Simulation summary

PtZnSr3O6 (R-3c, #167); DFT-PBE; cell volume V (hexagonal axes) 928.2 Å³; number of formula units Z 6
C3H9AlCl3P (P2_1/m, #11); r²SCAN+rVV10; cell volume V (Z = 2) 445.1 Å³
CoMoSi (Pnma, #62); DFT-r2SCAN; cell volume V 148.5 Å³; number of formula units Z 4
Ga5Rh6Cr (Cmmm, #65); DFT-r2SCAN; cell volume V (24 atoms) 326.2 Å³
ordered Ba0.25Ca0.75Si2 (R32, #155); DFT-r2SCAN; cell volume V (hexagonal axes) 808.7 Å³; number of atoms in the cell 36
L12 TiCo3 (Pm-3m); DFT-PBEsol; cell volume V (4 atoms) 44.44 Å³; volume per atom 11.11 Å³
Zn7Co5Ca (Imm2, #44); DFT-r2SCAN; cell volume V (26 atoms) 359.8 Å³
MoTa5 (P-3m1, #164); MS-PBEl; cell volume V 104.0 Å³; number of formula units Z 1
TaLuPb2O6 (R3, #146); r²SCAN+rVV10; cell volume V (hexagonal axes, Z = 3) 423.3 Å³
Al2LaSi2 (P-3m1, #164); PET-MAD-S 1.6 (machine-learned potential); cell volume V 109.4 Å³; number of formula units Z 1; volume per atom 21.88 Å³
GaS (R-3m); HSE06+D3; cell volume V (hexagonal axes) 265.2 Å³; number of formula units Z 6
BiZn4KAs2 (R-3m, #166); DFT-r2SCAN; cell volume V (hexagonal axes) 577.7 Å³; number of atoms in the cell 24
Al4TaTi (Amm2, #38); DFT-PBE; cell volume V (Z = 2) 196.1 Å³
In4AsSb3 (Cm, #8); DFT-PBEsol; cell volume V 527.4 Å³; number of formula units Z 2; volume per atom 32.96 Å³
LiCa2Pd3 (R-3m); DFT-r2SCAN; cell volume V (hexagonal axes, 18 atoms) 335.3 Å³; volume per atom 18.63 Å³
MoIr4Cu3Al4 (C2); DFT-r2SCAN; cell volume V (Z = 2) 329.5 Å³